Calculated properties

With HSE06, we obtain for Ba₂InV₃O₁₁ (P2₁/c) a heat of formation of -2.62 eV per atom.

Calculations on Sc₂InAl₂N₅ (R3m) with PET-OMAD-S (machine-learned potential) yield a Hill-averaged shear modulus GH of 137.0 GPa, an aggregate Young's modulus Y (VRH) of 339.4 GPa, a single-crystal elastic constant C11 of 423.0 GPa, a single-crystal elastic constant C12 of 135.4 GPa, a single-crystal elastic constant C13 of 91.17 GPa and a single-crystal elastic constant C33 of 466.3 GPa.

With HSE06, we obtain for a disordered solid solution of Hf₀.₉Zr₀.₁Se₃ (P2₁/m) a bandgap calculated with spin–orbit coupling (SOC) of 0.91 eV, a theoretical minimum direct energy gap of 1.31 eV and a theoretical Eg bowing factor of -0.10 eV.

With HSE06, we obtain for Sr₂PdInO₆ (P2₁/c) a theoretical Eg of 0.27 eV.